DFT results

formula  space group  case  functional  remark  result
Cs3PS3  #160  -  MS0  -  volume 35.6 Å³/atom
CsNa2Fe3(P2O7)2Cl  #15  -  r2SCAN+U  -  magnitude of CQ(Na) 2.05 MHz; highest zero-field quadrupole resonance frequency of the Na nuclei 1.05 MHz; electric field gradient Vzz at Cl -7.62 ×10²¹ V/m²; chlorine electric field gradient (EFG) asymmetry parameter 0.21; magnitude of CQ(Cl) 15.0 MHz; highest zero-field quadrupole resonance frequency of the Cl nuclei 7.58 MHz
RbHgSnTe3  #63  -  r2SCAN+rVV10  -  electric field gradient Vzz at Rb 1.22 ×10²¹ V/m²; magnitude of CQ(Rb) 3.93 MHz; highest zero-field quadrupole resonance frequency of the Rb nuclei 1.96 MHz; electric field gradient Vzz at Sn 4.53 ×10²¹ V/m²; tin electric field gradient (EFG) asymmetry parameter 0.13
BaWTeO5F2  #14  hole carriers  HSE06 + SOC  -  S at carrier concentration 1e+18 cm⁻³ and T = 300 K 606 uV/K; S at carrier concentration 1e+19 cm⁻³ and T = 300 K 409 uV/K; S at carrier concentration 1e+20 cm⁻³ and T = 300 K 218 uV/K; S at carrier concentration 1e+21 cm⁻³ and T = 300 K 55 uV/K
TlAgPbAs2S5  P-1  -  r2SCAN+rVV10  -  occupied S 3p band center relative to the valence band maximum -2.53 eV
Au2InGeTe4  #82  -  r2SCAN+rVV10  -  electronic density of states at the Fermi level N(EF) 0.46 per eV per atom
Ni8Ga2Si  #12  -  DFT-r2SCAN  -  volume-normalized absorption cross section of a small nanosphere in water (400–700 nm) 23 μm²/μm³; volume-normalized absorption cross section of a small nanosphere in water (700–1350 nm) 4.6 μm²/μm³
KHI2  #59  -  r2SCANh  -  theoretical minimum direct band gap 4.75 eV; theoretical SOC-corrected band gap 4.54 eV; D_calc 2.92 g/cm3; energy above the convex hull of competing phases 29 meV per atom
CuAs2O6  C2/m  -  DFT-r2SCAN  -  average electron effective mass 3.80 mₑ
baddeleyite-type HfO2  -  O self-interstitial next to Hf-site Sn  DFT-HSE06  -  total magnetization for charge state q = +2 0 Bohr magnetons; total magnetization for charge state q = +1 1 Bohr magnetons; total magnetization for charge state q = 0 0 Bohr magnetons; total magnetization for charge state q = -2 0 Bohr magnetons
Pd3In2Sb  Cmcm  -  DFT-PBEsol  without LO-TO splitting  ω_max(Γ) 225 cm⁻¹
NaLi2P  #160  -  DFT-PBEsol  -  frequency of the lowest Γ-point optical mode (negative values denote imaginary frequencies) 117.6 cm⁻¹; average lattice thermal conductivity at 300 K 2.461 W m⁻¹ K⁻¹; lattice thermal conductivity perpendicular to the c axis at 300 K 2.797 W m⁻¹ K⁻¹; lattice contribution to the c-axis thermal conductivity at 300 K 1.788 W m⁻¹ K⁻¹; average κL at 300 K (isotopically pure) 2.486 W m⁻¹ K⁻¹